Simulation summary

half-Heusler NbIrGe
functional: r2SCAN
total magnetic moment: 0.00 μB/formula unit

Pt5Zn4Ga (space group #47)
functional: r2SCAN
total magnetic moment per formula unit: 0.00 μB